Computed values

r2SCAN with spin-orbit coupling gives CaN3Ta2 in P6_3/mcm, hexagonal a r2SCAN+SOC band gap of 0.00 eV.